Calculations on Na2PtO3 [Fddd, no. 70] with r²SCAN yield an electron effective mass along [001] of 1.7 m₀, an electron effective mass along b of 1.8 m₀ and an electron effective mass along [100] of 3.0 m₀.
With r²SCAN+rVV10, we obtain for chalcopyrite ZnSiSb2 an electron mass m* in the basal (ab) plane of 0.26 m₀ and an electron effective mass along [001] of 0.21 m₀.
Calculations on Au2InGaO6 [C2/c, no. 15] with r²SCAN yield an electron effective mass along b of 0.42 m₀, an effective electron mass at 15° to the c direction of 4.5 m₀ and an effective mass of electrons at an angle of 15° to the normal of the (100) plane of 5.5 m₀.
Calculations on K4NiP2S8 [P-1] with r²SCAN+rVV10 yield an electron effective mass at 24° from [10−1] of 1.9 m₀, an electron effective mass at 5° from [101] of 5.4 m₀ and a me* at 2° from the (010) plane normal of 36 m₀.
With r²SCAN+rVV10, we obtain for Na3Sr2EuSb2As [Amm2, no. 38] an electron effective mass along [100] of 0.11 m₀, an electron effective mass along b of 1.2 m₀ and an electron effective mass along [001] of 1.2 m₀.
Calculations on BaY3F11 [Pmma, no. 51] with r²SCAN yield an electron effective mass along b of 0.63 m₀, an electron effective mass along [100] of 0.67 m₀ and an electron effective mass along [001] of 0.77 m₀.
With r²SCAN, we obtain for Na4PbSi2S6 [C2, no. 5] an effective mass of electrons at an angle of 7° to the normal of the (100) plane of 0.51 m₀, an electron effective mass along b of 0.59 m₀ and an effective electron mass at 7° to the c direction of 2.0 m₀.
Calculations on CaLa2ZrO6 [R-3, no. 148] with r²SCAN yield an electron mass m* in the basal (ab) plane of 9.6 m₀ and an electron effective mass along [001] of 6.7 m₀.
Calculations on Cs3PbZn2F9 [P-3m1, no. 164] with r²SCAN yield an electron mass m* in the basal (ab) plane of 0.53 m₀ and an electron effective mass along [001] of 0.56 m₀.
Calculations on ZnSnSbP [I212121, no. 24] with r²SCAN+rVV10 yield an electron effective mass along b of 0.060 m₀, an electron effective mass along [100] of 0.074 m₀ and an electron effective mass along [001] of 0.083 m₀.
With r²SCAN, we obtain for YAcO2S [P4mm] an electron mass m* in the basal (ab) plane of 0.80 m₀ and an electron effective mass along [001] of 1.4 m₀.
With r²SCAN+rVV10, we obtain for C18H12N2O2 [P-1, no. 2] an electron effective mass at 2° from [1−10] of 4.1 m₀ and an electron effective mass at 28° from [110] of 9.6 m₀.
With r²SCAN+U, we obtain for NiSnTaO6 [P42nm] an electron mass m* in the basal (ab) plane of 4.3 m₀ and an electron effective mass along [001] of 2.6 m₀.
Calculations on TlAs4O6Br [P6/mmm, no. 191] with r²SCAN+rVV10 yield an electron mass m* in the basal (ab) plane of 0.73 m₀ and an electron effective mass along [001] of 2.7 m₀.
With r²SCAN+rVV10, we obtain for C16H24N6O6S2 [P-1] an electron effective mass at 22° from the b axis of 1.6 m₀, an effective electron mass at 14° to the c direction of 3.0 m₀ and an effective mass of electrons at an angle of 4° to the normal of the (100) plane of 18 m₀.
With r²SCAN+U, we obtain for Ni2Fe3P6TeO24 [R3, no. 146] an electron mass m* in the basal (ab) plane of 2.1 m₀ and an electron effective mass along [001] of 2.4 m₀.